| crystal | symmetry | case | theory | remark | result |
|---|---|---|---|---|---|
| Rb2NaDyF6 | Fm-3m, #225 | - | r2SCAN shifted to the HSE06 gap | - | E_onset (direct absorption, α = 10/μm) 9.81 eV; direct absorption coefficient at 589 nm 0.00 per μm; η_max of an ideal 0.5 μm thick solar cell (direct transitions only) 0.0 % |
| SrMoS3 | Pm-3m, #221 | under 3 GPa | HSE03 | - | volume 20.6 Å^3/atom |
| spinel Cu2GeO4 | I4_1/amd, #141 | O 1s core level | hybrid DFT (HSE06) | - | binding energy below the valence band edge 527.48 eV |
| LiCd2GaSe4 | I-4, #82 | - | DFT (r2SCAN) | - | volume 25.8 Å^3/atom |
| Sr3SiO5 | P4/ncc, #130 | Bi_Sr (6-fold site), 1 out of 12 | DFT-PBEsol | - | substitution energy 5.51 eV |
| TiRuSi | P-62m, #189 | - | SCAN | - | density of states within about 0.2 eV of the Fermi energy 0.562 states/eV per atom |
| Cu2MgSiSe4 | Pmn2_1, #31 | Si_Mg, under the most favorable growth conditions for the defect | r2SCAN with HSE06 band edges | - | formation energy in the +2 charge state with the Fermi level at the valence band maximum 0.58 eV; formation energy in the +1 charge state with the Fermi level at the valence band maximum 1.18 eV; formation energy in the 0 charge state with the Fermi level at the valence band maximum 1.99 eV; formation energy in the -1 charge state with the Fermi level at the valence band maximum 3.82 eV; formation energy in the -2 charge state with the Fermi level at the valence band maximum 6.11 eV |
| BaAlSiH | P3m1, #156 | holes | r2SCAN + SOC | The undoped crystal's own electrons and holes change the coefficient by 10 μV/K or more up to 10¹⁹ per cm³ at 900 K, and the second set's often at heavier doping and lower temperature too. Those values hang on the gap, and on giving electrons and holes the same relaxation time. r2SCAN usually makes a gap too narrow. HSE06 gives these bands a gap of 1.18 eV | thermoelectric power at room temperature and a carrier density of 1e+18 cm⁻³ 511 uV/K; thermoelectric power at room temperature and a carrier density of 1e+19 cm⁻³ 316 uV/K; thermoelectric power at room temperature and a carrier density of 1e+20 cm⁻³ 144 uV/K; thermoelectric power at room temperature and a carrier density of 1e+21 cm⁻³ 67 uV/K |
| CsFe3V2O10 | R3, #146 | - | r2SCAN+U | - | formation energy -2.00 eV per atom |
| Fm-3m ZrN(100) on Fm-3m SrO(100) | - | - | r2SCAN+rVV10 | this method failed a lab check: work of separation | ideal work of separation 0.70 J/m² |
| amorphous Ta58Y34Zr8 oxide | - | - | r2SCAN+rVV10 | a learned potential made the glass | κ_min (Cahill-Pohl, 300 K) 0.86 W/mK; high-temperature k_min from the Cahill model 0.95 W/mK; longitudinal elastic wave speed 4.62 km s⁻¹; transverse sound speed c_T 2.44 km s⁻¹ |
| ScZrTa3Os5 | R3m, #160 | - | DFT (r2SCAN) | - | D_calc 16.67 g/cm^3; decomposition energy ΔE_d (compound minus competing phases) 51 meV/atom; cohesive energy (E_coh) 7.89 eV per atom; density of states at the Fermi level 0.54 per eV per atom |
| monoclinic ZrTe3 (001)/orthorhombic KO (110) junction | - | - | r2SCAN+rVV10 | this method failed a lab check: work of separation | ideal work of separation 0.42 J/m² |
| Rb2ZrBi2 | Ibam, #72 | - | r2SCAN+rVV10 | - | mean Bader atomic volume of rubidium 33.9 Å^3; mean Bader atomic volume of zirconium 20.1 Å^3; mean Bader atomic volume of bismuth 67.0 Å^3 |
| Sb2S2Se | R-3m | at 2 GPa | SevenNet-0+D3(BJ) (machine-learned potential) | - | volume 23.1 Å^3/atom |
| Au2SbP2 | C2/m | - | DFT (r2SCAN) | - | formation energy -0.14 eV per atom |